Simulation summary

HSEsol gives Tl₂PbBr₆ [Fm3̄m, no. 225] a magnetic moment of 0.00 μB per formula unit.
DFT-HSE06 predicts that Be₄Ni₃Al₅O₁₆ [P1̄, no. 2] (remark: the magnetic order is undecided) has a magnetic moment of 3.00 μB/formula unit.
DFT-r2SCAN gives LiThAl₄₄Si₁₄ [P4/m, no. 83] a net moment of 0.00 μB/formula unit.
r²SCAN+rVV10 predicts that AgHgMnI₅ [P2₁, no. 4] has a net moment of 0.00 μB per formula unit.
DFT-r2SCAN gives Lu₄Hf₂O₇N₂ [C2/m, no. 12] a magnetic moment per formula unit of 0.00 μB.
DFT-r2SCAN predicts that HoNi₄In [F4̄3m, no. 216] (remark: 4f moments left out) has a total magnetic moment per formula unit of 0.00 μB.
DFT-r2SCAN gives Ni₄CuZn₃ [P4/mmm, no. 123] a magnetic moment of 0.00 μB/formula unit.
DFT-r2SCAN gives CuMnTe₃ [P1̄, no. 2] a total magnetic moment per formula unit of 3.03 μB.
DFT (LDA) predicts that LaCo₃Pd₂ [Cmmm, no. 65] (remark: another spin order may be lower) has a magnetic moment of 4.62 μB/formula unit.
DFT-PBEsol gives CuZn₂O₃ [Cm, no. 8] a magnetic moment per formula unit of 0.38 μB.
rSCAN gives Fe₆GaGe [P4/mmm, no. 123] a magnetic moment of 14.78 μB per formula unit.
DFT-r2SCAN predicts that K₂NaBiBr₆ [P2₁/c, no. 14] has a total spin moment per formula unit of 0.00 μB.
r²SCAN+D4 gives Ti₅Ir [Cmmm, no. 65] a net magnetic moment of 0.00 μB per formula unit.
r²SCAN+rVV10 predicts that HgBiAs [C2/m, no. 12] has a net magnetic moment of 0.00 μB/formula unit.
DFT-HSE06 gives Li₂VI₃F [Immm, no. 71] (remark: another spin order may be lower) a total magnetic moment per formula unit of 3.00 μB.
DFT-r2SCAN predicts that Li₃Nd₂LuSe₂S₄ [P3̄m1, no. 164] (remark: 4f moments left out) has a total magnetic moment of 0.00 μB/formula unit.
optB88-vdW gives VMnAs [P4/nmm, no. 129] a total magnetic moment per formula unit of 0.00 μB.
r²SCAN+U+rVV10 predicts that LiZrVO4 [Imma] has a net magnetic moment of 0.00 μB per formula unit.
vdW-DF-cx predicts that B2 TiCo [Pm3̄m, no. 221] has a total magnetic moment of 0.67 μB per formula unit.
PBE+U gives CaV₂F₁₀ [C2, no. 5] a magnetic moment of 0.00 μB/formula unit.
DFT-HSE06 gives MnCuSi [Cm, no. 8] (remark: another spin order may be lower) a net magnetic moment per formula unit of 1.58 μB.
DFT-r2SCAN gives LuNb₃O₆ [P6₃22, no. 182] a net moment per formula unit of 0.00 μB.
DFT-PBE predicts that Ni₃Ga₇ [Im3̄m, no. 229] has a net moment of 0.00 μB/formula unit.
DFT-r2SCAN gives Fe₂Si [P3̄m1, no. 164] a total magnetic moment of 0.00 μB/formula unit.
DFT-r2SCAN gives MoSI [P21/m] a magnetic moment of 0.00 μB/formula unit.
DFT-r2SCAN gives Mg₇Zr [P6̄m2, no. 187] a total magnetic moment per formula unit of 1.00 μB.
DFT-r2SCAN gives Cu₅CoAl₄ [P4/mmm, no. 123] (remark: doubtful: it relaxed to a cell whose proportions differ from the given one's by over 8%; another spin order may be lower) a magnetic moment per formula unit of 1.72 μB.
DFT (LDA) predicts that Ba₃Ni₂O₆ [I4/mmm, no. 139] (remark: other calculations of this phase find no net moment) has a net moment per formula unit of 1.44 μB.
r²SCAN+U gives MgTi₇V₇O₂₄(SO₄) [P1, no. 1] (remark: the magnetic order is undecided) a net moment of 15.00 μB/formula unit.
r²SCAN+rVV10 gives Lu₂TeS₂ [Immm, no. 71] a magnetic moment of 0.00 μB/formula unit.
DFT-r2SCAN gives Ba₄Y₂Ti₄O₁₅ [R3, no. 146] a total spin moment of 0.00 μB per formula unit.
DFT-PBE predicts that PrIr₂B₂ [Fddd, no. 70] (remark: 4f moments left out) has a magnetic moment of 0.00 μB/formula unit.